First-principles data

According to rev-vdW-DF2, BaHfBi2 [R-3m] has a conventional cell volume (hexagonal axes, Z = 3) of 419.7 Å³ and a volume per atom of 34.97 Å³. According to r²SCAN, Ba2Cu2ThTe5 [C2/m] has a conventional cell volume of 646.6 Å³ and a number of formula units Z of 2. According to PBE, Cu$_{2}$InSb [P$\bar{6}$m2, no. 187] has a conventional cell volume (4 atoms) of 77.58 Å³. According to PBEsol, B$_{2}$Fe$_{2}$Li [I4/mmm, no. 139] has a conventional cell volume of 93.47 Å³, a number of formula units Z of 2 and a volume per atom of 9.347 Å³. At the BLYP level, SnSi3 [R3m] shows a conventional cell volume (hexagonal axes, 24 atoms) of 608.5 Å³. At the MACE-MPA-0 (machine-learned potential) level, SbSc$_{4}$Te$_{3}$ [P2/c, no. 13] shows a conventional cell volume (16 atoms) of 412.1 Å³. According to r²SCAN, Cu$_{3}$Ni [P4/mmm, no. 123] has a conventional cell volume of 44.67 Å³ and a number of atoms in the cell of 4. At the r²SCAN level, Ag$_{4}$MnSn [R3m, no. 160] shows a conventional cell volume (hexagonal axes, 18 atoms) of 345.3 Å³. At the PBEsol level, N$_{2}$SnZr [Ima2, no. 46] shows a conventional cell volume (Z = 4) of 270.4 Å³. According to HSE06, Ge$_{4}$O$_{9}$Sn [C2, no. 5] has a conventional cell volume of 360.1 Å³, a number of formula units Z of 2 and a volume per atom of 12.86 Å³. At the r²SCAN level, MgNiTi [P4/nmm, no. 129] shows a conventional cell volume (6 atoms) of 94.02 Å³. According to r²SCAN, LiNa$_{3}$O$_{5}$Te [P$\bar{1}$, no. 2] has a conventional cell volume (Z = 2) of 233.8 Å³. At the r²SCAN level, Ra2Ta5O9 [P4/mmm] shows a conventional cell volume (Z = 1) of 217.0 Å³. At the PET-OMat-S (machine-learned potential) level, V2CoNi2Si4 [P3m1] shows a conventional cell volume (Z = 1) of 121.7 Å³ and a volume per atom of 13.53 Å³. According to r²SCAN, HfMg$_{2}$Pd$_{3}$ [Cmmm, no. 65] has a conventional cell volume of 402.5 Å³, a number of atoms in the cell of 24 and a volume per atom of 16.77 Å³. At the PBEsol level, HfNi2Cu [I-4m2] shows a conventional cell volume (Z = 2) of 102.7 Å³.